Simulation summary

Compound & Symmetry & Functional & Remark & Result \\
\hline
trigonal Sc$_2$Ge$_2$Te$_5$ & P-3m1 & r2SCAN+rVV10 & - & ρ 5.54 g/cc; formation energy with respect to competing phases 57 meV/atom; cohesive energy E$_c$ 4.00 eV/atom; total DOS at the Fermi energy 0.15 per eV per atom \\
a-SiAlCaON (22 at.% Si, 13.3 at.% Al, 2.7 at.% Ca, 53.4 at.% O and 8.7 at.% N) & - & r2SCAN+rVV10 & a learned potential made the glass & mass density 2.627 g/cc; modulus of elasticity in tension 100.799 GPa; mean cation coordination number 4.273; average distance between bonded atoms 1.792 Å; energy of formation ΔE$_f$ -2.773 eV/atom \\